First-principles data

Cu2InO4 in I4_1/a, (211)-oriented surface, terminated by Cu over O, from the bulk band edges / r2SCAN meta-GGA / surface ionization energy: 5.70 eV
ZrAuIn in F-43m, (311) surface, ending in half a plane of Au over Zr, from the bulk band edges / HSE06 hybrid DFT / surface ionization energy: 3.88 eV
Cd3(BO3)2 in P-1, (011)-oriented surface / r2SCAN meta-GGA / surface ionization energy: 6.17 eV
MgB9N in R-3m, (01-12)-oriented surface, terminated by 4 B over 2 B, from the bulk band edges / r2SCAN meta-GGA / surface ionization energy: 6.37 eV
NaLiTe in Pnma, (010)-oriented surface, 4.6 Å slab / DFT (PBEsol) / surface ionization energy: 4.31 eV
Y4SbO4I in C2/m, (100)-oriented surface / r2SCAN meta-GGA / surface ionization energy: 4.91 eV
AgAsS in Pnma, (101)-oriented surface, terminated by S over Ag, from the bulk band edges / r2SCAN meta-GGA / surface ionization energy: 4.71 eV
β-SnWO4, (201)-oriented surface / r²SCAN+U+rVV10 / surface ionization energy: 6.52 eV
Sr5(PO4)3Cl in P6_3/m, (10-10)-oriented surface, terminated by a half layer of Sr over 2 O, from the bulk band edges / r2SCAN meta-GGA / surface ionization energy: 5.24 eV
grattarolaite (Fe3O3(PO4)) in R3m, (11-20) surface, ending in half a plane of FeO over half a plane of FeO and O, from the bulk band edges / r²SCAN+U / surface ionization energy: 7.75 eV
LN-type ZnSnO3, (11-20)-oriented surface, terminated by O over O and O, from the bulk band edges / HSE06 hybrid DFT / surface ionization energy: 8.66 eV
Hg3ZnTe4 in I-42m, (001) surface / r2SCAN meta-GGA / surface ionization energy: 5.27 eV
SrYScTe4 in Pnma, (100) surface / r2SCAN meta-GGA / surface ionization energy: 4.82 eV
Bi6MgNb3O18 in P1, (100)-oriented surface, terminated by O over Bi, from the bulk band edges / HSE06 hybrid DFT / surface ionization energy: 6.82 eV
Ca3PbH2 in Cmcm, (110) surface, 20.8 Å film / BEEF-vdW / surface ionization energy: 3.15 eV
Ba4P2O in I4/mmm, (101)-oriented surface, terminated by a half layer of BaO over Ba, from the bulk band edges / r²SCAN+rVV10 / surface ionization energy: 2.22 eV